formula  symmetry  theory  conventional cell volume (Z = 2) [Å³]
Zr3Pd4Sb4  I-42m  r2SCANh  500.3